| crystal | symmetry | functional | cell volume V [Å³] | number of atoms in the cell |
|---|---|---|---|---|
| diamond cubic silicon | Fd3̄m | r2SCAN+D3 | 159.6 | 8 |